1. Ti-Ag-Zn-Sn compound TiAgZnSn (P4mm): optB86b-vdW unit cell volume (Z = 1) 71.41 Å³